DFT results

| formula | symmetry | functional | second-order elastic constant C11 [GPa] | second-order elastic constant C12 [GPa] | second-order elastic constant C13 [GPa] | second-order elastic constant C22 [GPa] | second-order elastic constant C23 [GPa] | second-order elastic constant C33 [GPa] |
|---|---|---|---|---|---|---|---|---|
| Bi5La6Se | C2/m, #12 | r2SCAN+rVV10 | 96.5 | 29.0 | 42.3 | 96.5 | 42.5 | 83.0 |